LDA gives V₂W (I4/mmm) a cell volume of 80.63 Å³ and a number of formula units Z of 2.
PBEsol predicts that Sr7Bi3O2 (I4/mmm) has a unit cell volume of 706.1 Å³ and a number of formula units Z of 2.
PET-OMat-S (machine-learned potential) gives Mg3Ag2S4 (P-43m) a cell volume (Z = 1) of 204.4 Å³.
HSE06 predicts that ScInO₃ (R3̄) has a conventional cell volume (hexagonal axes) of 364.5 Å³ and a number of atoms in the cell of 30.